Simulation summary

formula & symmetry & case & method & remark & result \\
\hline
Al40O60 glass (at.%) & - & bismuth-for-aluminum substitution, mean over sites & HSE06 & this method failed its lab check; a learned potential made the glass & transition level below conduction band (+2/0) 4.66 eV \\
AgMg2AlS4 & I-42m & - & r2SCAN & - & formation energy -1.29 eV per atom \\
LaScNiS3 & P21/m & - & PBEsol & without LO-TO splitting & highest zone-center phonon frequency 345 cm⁻¹ \\
LaS(100) on top of YGe3(001) & - & - & r2SCAN+rVV10 & - & work of separation 1.45 J/m²; shortest distance across 2.96 Å; contact potential -2.07 eV \\
YBrCl2 & P1 & - & r2SCAN+D3(BJ) & - & lowest optical phonon at the zone centre (negative if imaginary) 45.35 cm⁻¹ \\
CuNiSn4 & P4/mmm & - & HISS & - & density of states within about 0.2 eV of the Fermi level 0.320 states/eV per atom \\
Hf3Si2N2 & P63/mmc & - & r2SCAN & - & shear modulus 109 GPa; Young's modulus 277 GPa \\
Sr2Cu(SeO3)2Cl2 & P21/c & - & r2SCAN & - & volume 16.3 Å³ per atom \\